Computed values

compound  symmetry  system  functional  remark  result
AlInZnSe4  I-4  -  HSE06  -  electronic part of the relative permittivity (εel) 6.08; refractive index n 2.47; optical birefringence 0.031; normal-incidence reflectivity from ε∞ 0.179; clamped-ion polarisability 26.5 Å³ per formula unit
P4/mmm TiAl(001) on Fd-3m Ti2C(100)  -  -  r2SCAN+rVV10  -  ideal work of separation 3.54 J m⁻²; shortest nearest-neighbor distance across the interface 2.13 Å; ΔΦ (TiAl relative to Ti2C) 0.78 eV
Ni2Co(PO4)2  P21  -  r2SCAN+U  -  E(VB) − E(VB−1) in the spin channel of the valence-band maximum 0.20 eV
P in place of Si at the interface of NiSi2(110) on Si(110)  -  1.59×10¹⁴ per cm²  HSE06  a nearly equal site gives another shift; an idealized interface; the same calculation in r2SCAN failed its lab check  electron SBH 0.12 eV; Schottky barrier height for holes 1.03 eV
V4FePt5  P4/mmm  -  r2SCAN  -  fractional change in magnetic moment per fractional change in volume 0.68; bulk modulus B 252 GPa
HfNi2Si2  P4/nmm  (100) surface, 5.5 Å film  PET-OMat-S (machine-learned potential)  -  surface energy σ 1.94 J m⁻²
AlKP2S7  C2  -  r2SCAN  -  magnitude of the Al quadrupole coupling constant 2.56 MHz; highest nuclear quadrupole resonance frequency of aluminum 0.752 MHz; Vzz at the P nucleus 3.21 ×10²¹ V/m²; P quadrupolar asymmetry parameter ηQ 0.17
AuK4HCl2  P2/m  -  HSE06  -  computed energy band gap 3.53 eV